Task: estimate the GGA-PBEsol result for Sc4Rh2CuZn [R-3m].
Answer: cell volume (hexagonal axes, Z = 3) 400.9 Å³ and volume per atom 16.71 Å³

Q: What does r²SCAN give for Sc5Mg2Pt2Ag [P4/mbm]?
A: The cell volume is 433.8 Å³ and the number of formula units Z is 2.

Task: estimate the GGA-PBEsol result for Ru3Rh [Pm-3m].
Answer: cell volume 53.52 Å³ and number of atoms in the cell 4

Q: What does r²SCAN give for Cd4ZnTe5 [I-4m2]?
A: The cell volume (20 atoms) is 677.1 Å³.

Q: What does GFN1-xTB (tight binding) give for wurtzite BeTe?
A: The cell volume is 85.65 Å³, the number of atoms in the cell is 4 and the volume per atom is 21.41 Å³.

Q: What does r²SCAN give for K3Na2AlGe2S8 [P1]?
A: The cell volume (Z = 1) is 416.3 Å³.

Task: estimate the r2SCAN+rVV10 result for NaSrSb [P-62m].
Answer: cell volume 283.1 Å³, number of atoms in the cell 9 and volume per atom 31.45 Å³

Task: estimate the WC result for NbAg2 [Immm].
Answer: cell volume 101.4 Å³, number of formula units Z 2 and volume per atom 16.90 Å³

Q: What does GGA-PBEsol give for Pb5S4Te [I-4m2]?
A: The cell volume is 738.8 Å³ and the number of formula units Z is 2.

Task: estimate the GGA-PBEsol result for NiO [P42/mmc].
Answer: cell volume (Z = 2) 38.39 Å³

Task: estimate the GGA-PBEsol result for TlNaSn2I6 [P4/mmm].
Answer: cell volume 453.6 Å³ and number of atoms in the cell 10

Q: What does GGA-PBEsol give for GaAlBi2 [Ama2]?
A: The cell volume is 1020 Å³ and the number of formula units Z is 8.

Task: estimate the PET-OMat-S (machine-learned potential) result for Mg2CdZnO4 [Cm].
Answer: cell volume 214.5 Å³ and number of atoms in the cell 16

Q: What does PET-OMat-S (machine-learned potential) give for Hf4S7Se [R3m]?
A: The cell volume (hexagonal axes) is 849.2 Å³, the number of atoms in the cell is 36 and the volume per atom is 23.59 Å³.

Q: What does SG4 give for ScHfIr2 [Immm]?
A: The cell volume (Z = 2) is 133.1 Å³.

Q: What does MACE-MPA-0 (machine-learned potential) give for AlIn3NP2As [Pm]?
A: The cell volume (Z = 1) is 175.7 Å³ and the volume per atom is 21.97 Å³.

Task: estimate the GFN1-xTB (tight binding) result for Ge5C [P-62m].
Answer: cell volume (Z = 2) 236.8 Å³

Q: What does PET-MAD-S 1.6 (machine-learned potential) give for InGaSeTe [Pbcm]?
A: The cell volume (16 atoms) is 459.0 Å³ and the volume per atom is 28.69 Å³.

Q: What does LDA give for Rb2Al2Se3S [Pm]?
A: The cell volume is 248.6 Å³ and the number of atoms in the cell is 8.

Q: What does GGA-PBE give for VW [P4/nmm]?
A: The cell volume (4 atoms) is 59.00 Å³ and the volume per atom is 14.75 Å³.

Task: estimate the GGA-PBEsol result for ScPd6Pb2 [P-62m].
Answer: cell volume (Z = 1) 154.4 Å³

Q: What does r²SCAN give for η-carbide-type Hf4Ni2O?
A: The cell volume (Z = 16) is 1747 Å³.

Task: estimate the r²SCAN result for BaCaSn2O6 [P4/mmm].
Answer: cell volume 135.3 Å³ and number of atoms in the cell 10

Task: estimate the r²SCAN result for Ru3Ni2Al5 [P2/m].
Answer: cell volume 127.0 Å³ and number of formula units Z 1

Task: estimate the r²SCAN result for Ca2Ge2As3P [C2].
Answer: cell volume 400.0 Å³, number of formula units Z 2 and volume per atom 25.00 Å³

Task: estimate the MACE-MPA-0+D3(BJ) (machine-learned potential) result for ZrS2 [Fd-3m].
Answer: cell volume 1101 Å³ and number of formula units Z 16

Task: estimate the r2SCAN-L result for NaTlSe2 [R3m].
Answer: cell volume (hexagonal axes) 312.1 Å³, number of formula units Z 3 and volume per atom 26.01 Å³

Q: What does r²SCAN give for TiTa5 [P21/m]?
A: The cell volume is 214.4 Å³ and the number of atoms in the cell is 12.

Task: estimate the r2SCANh result for Ca2SiSe4 [Pnma].
Answer: cell volume 793.5 Å³ and number of formula units Z 4

Task: estimate the r2SCAN+rVV10 result for NaHgI [I4/mmm].
Answer: cell volume 377.6 Å³ and number of formula units Z 4

Task: estimate the r²SCAN result for RhPdNi2Ga2 [P4mm].
Answer: cell volume (Z = 1) 79.22 Å³

Q: What does SCAN give for LiZnN [F-43m]?
A: The cell volume is 114.5 Å³ and the number of formula units Z is 4.